Simulation summary

- Ca3Cr2Si4O14 (C2/c): r2SCAN+U bulk/shear modulus ratio 2.17, v<sub>l</sub> 7.22 km/s, transverse speed of sound 3.86 km/s, Debye velocity 4.31 km/s, Debye temperature T<sub>D</sub> 567 K, minimum phonon thermal conductivity 1.6 W m⁻¹ K⁻¹